First-principles data

* Mo(110) coating on InTaO4(−111) (wolframite type): r2SCAN+rVV10 (remark: this method failed a lab check: a work of adhesion's change between two substrates) ideal work of separation (W_sep) 2.22 J/m², work of adhesion (lesser of the work of separation and twice the metal surface energy) 2.22 J/m², Young contact angle θ_Y 110 °